First-principles data

PET-OMAD-S (machine-learned potential) run on Ag1 N4 Na1 Ta2 (space group P1) finished: bulk modulus B = 96 GPa
r²SCAN+rVV10 shifted to the HSE06 gap run on As1 At1 Ca2 (space group R-3m) finished: RI (long-wavelength limit) = 2.51, electronic dielectric constant = 6.31, index of refraction at 589 nm = 2.84, long-wavelength birefringence = 0.002, Δn at 589 nm = 0.075, photon energy hν at the 1 per micron onset of direct absorption = 2.39 eV
r²SCAN run on Si1 Sn5 (space group P-1) finished: formation energy per atom = 0.06 eV atom⁻¹
r²SCAN run on Au5 Mg6 Ni1 (space group Cmmm) finished: unscreened free-electron (Drude) plasma energy = 7.73 eV, smallest eigenvalue of the unscreened plasma frequency tensor = 7.59 eV, localized surface plasmon resonance quality factor −ε_1/ε_2 at 633 nm = 1.2, percentage of solar radiation absorbed by an opaque slab = 19 %, daylight transmission at 10 nm thickness = 21 %, spectral width of the hyperbolic regime = 0.00 eV
r²SCAN+rVV10 with HSE06 band edges run on rhombohedral Sb(0001) contact to orthorhombic Ca3SiO(110) (remark: this method failed a lab check: a barrier's change between two metals on one substrate) finished: Schottky barrier height for electrons = 0.849 eV, Schottky barrier height for holes = -0.296 eV
r²SCAN+rVV10 run on Na2 Nd1 Pm1 Te4 (space group P2/m) (remark: 4f levels left out) finished: formation energy relative to the convex hull = 0.0 meV/atom, calculated density = 5.38 g/cm³, formation energy with SOC = -1.566 eV atom⁻¹
r²SCAN+U run on F6 Mn1 Sn1(01-12) slab (space group R-3), top layer F, then 2 F, from the bulk band edges finished: surface ionization potential = 8.14 eV
HSE06 run on Fe2 Se1 (space group Cmcm) finished: calculated band gap = 0.00 eV
r²SCAN+rVV10 run on SnSe(010) [Cmcm]/cubic Si(110) interface, coincidence cell 2 finished: work of separation W_sep = 1.01 J/m^2, d_min (film–substrate) = 2.32 Å, interfacial dipole energy = -0.881 eV
r²SCAN+rVV10 run on fcc Cu(110)/cubic La2Hf2O7(110) interface finished: d_min (film–substrate) = 1.91 Å, interfacial dipole energy = 1.59 eV
r²SCAN+U run on C3 Mn2 O9 (space group P1) finished: bulk modulus B = 33 GPa
r²SCAN run on Na4Ga3Ge3O12I sodalite finished: stiffness matrix element C11 = 76.2 GPa, stiffness matrix element C12 = 48.7 GPa, stiffness matrix element C44 = 26.2 GPa
HSE06 run on Ag1 In1 Ti1 (space group C2/m) finished: calculated band gap = 0.00 eV
r²SCAN run on Hf2 S1 (space group P63/mmc), under uniaxial strain of +2.4% in the [11-20] direction finished: average volume per atom = 19.6 Å3/atom
r²SCAN run on Ba5 N3 Rh3 (space group P-62m) finished: DOS at the Fermi level = 0.47 per eV per atom
r²SCAN run on H1 K1 N1 O2 P1 (space group R-3) finished: electron Fröhlich coupling constant = 3.25, electron polaron binding energy = 143 meV, conduction-band polaron mass = 1.0 m_e, effective longitudinal optical phonon frequency = 42 meV